First-principles data

Ca$_3$YPt$_4$Cd$_2$ in C2, no. 5
functional: r2SCAN
volume of the unit cell: 442.3 Å³
number of atoms in the cell: 20
volume per atom: 22.11 Å³

GaAl5PAs5 in P3m1
functional: GFN1-xTB (tight binding)
volume of the unit cell: 207.4 Å³
number of formula units Z: 1
volume per atom: 17.28 Å³